DFT results

According to r²SCAN+rVV10, Ir(SO4)2 (C2/m) has a mean Ir spin magnetic moment including the spin polarization it induces of 1 μB.

According to r²SCAN with hybrid band edges, the amorphous Al0.8Sc0.2O1.09N0.27/gallium nitride interface (remark: a learned potential made the glass) has a valence-band edge of GaN above that of Al0.8Sc0.2O1.09N0.27 of 0.689 eV.